Calculated properties

Ni9ZnAs2 [I4/mmm]; r2SCAN; hull distance: 63 meV per atom; cohesion energy: 4.20 eV/atom; electronic density of states at the Fermi level N(E_F): 0.59 per eV per atom; γ_bare: 16.8 mJ/(mol K²); D_calc: 9.23 g/cm3
tungsten molybdenum silicide (WMoSi₄) [C2/m]; r2SCAN; hull distance: 1 meV per atom; cohesion energy: 5.77 eV/atom; electronic density of states at the Fermi level N(E_F): 0.07 per eV per atom; γ_bare: 0.96 mJ/(mol K²); D_calc: 8.11 g/cm3; formation energy with SOC: -0.379 eV/atom
Co2Rh9Zn [P4/mmm]; r2SCAN; hull distance: 46 meV per atom; cohesion energy: 5.03 eV/atom; electronic density of states at the Fermi level N(E_F): 0.86 per eV per atom; γ_bare: 24.5 mJ/(mol K²); D_calc: 11.48 g/cm3
Au-Zn compound Au₅Zn [C2/m]; r2SCAN; hull distance: 24 meV per atom; cohesion energy: 3.17 eV/atom; electronic density of states at the Fermi level N(E_F): 0.28 per eV per atom; γ_bare: 3.90 mJ/(mol K²); D_calc: 17.09 g/cm3; formation energy with SOC: -0.081 eV/atom